DFT results

crystal; space group; case; theory; calculated band gap [eV]
Mn2SSe2; -; two-dimensional crystal, bilayer, 180° twist, Se on top of Se; HSE12s; 0.0
orthorhombic Bi2WO7; Pca2_1; -; r2SCAN+rVV10; 1.6